Crystal & Space group & System & Functional & Result \\
\hline
PtS2 & #164 & - & phonons at Γ and the response to a field (r2SCAN+rVV10) & static relative permittivity supplied to AMSET 16.2; ħω_po 40 meV \\
stannite Cu2ZnGeS4 & - & temperature: 300, bands: hse06, carriers: electrons, doping: 19 & phonons at Γ and the response to a field (r2SCAN) & static relative permittivity supplied to AMSET 10.4; ħω_po 36 meV \\
SnSi2S6 & #15 & - & phonons at Γ and the response to a field (r2SCAN+rVV10) & static relative permittivity supplied to AMSET 8.8; ħω_po 31 meV \\
ordered Ge0.125Si0.875 & #215 & - & phonons at Γ and the response to a field (r2SCAN) & static relative permittivity supplied to AMSET 12.0 \\
In4Al4SnSiTe8 & P-4 & temperature: 600, bands: hse06, carriers: electrons, doping: 19 & phonons at Γ and the response to a field (r2SCAN+rVV10) & static relative permittivity supplied to AMSET 12.0; ħω_po 22 meV \\
CsAu3S2 & P-3m1 & temperature: 900, bands: hse06, carriers: holes, doping: 19 & phonons at Γ and the response to a field (r2SCAN) & static relative permittivity supplied to AMSET 7.8; ħω_po 7 meV \\
AgCd2AlS4 & #82 & - & phonons at Γ and the response to a field (r2SCAN) & static relative permittivity supplied to AMSET 8.5; ħω_po 35 meV \\
AcAs & #225 & temperature: 300, bands: hse06, carriers: holes, doping: 19 & phonons at Γ and the response to a field (r2SCAN) & static relative permittivity supplied to AMSET 39.4; ħω_po 22 meV \\